First-principles data

Task: estimate the r²SCAN+rVV10 result for W2TeSeS2 [No. 156].
Answer: K 39.5 GPa

Task: estimate the r2SCAN result for CaLaNi2Pt6B2 [Cmmm].
Answer: K 174 GPa

Q: What does r²SCAN+rVV10 give for C8H16Ba2O14 [No. 2]?
A: The K is 29.7 GPa.

Task: estimate the r2SCAN result for Cu2GaBS4 [I-4].
Answer: K 101 GPa

Q: What does r2SCAN give for SrLa4N5 [Immm]?
A: The K is 102 GPa.

Task: estimate the r2SCAN result for La13Ga2 [No. 2].
Answer: K 23.1 GPa

Q: What does r2SCAN give for Na2In(CO3)(PO4) [No. 11]?
A: The K is 39.0 GPa.

Task: estimate the r2SCAN result for YZrSi [No. 129].
Answer: K 86.5 GPa